Simulation summary

monoclinic Ge2Sb2Se5 (Cm, #8) / HSE06 / theoretical E_gap: 0.22 eV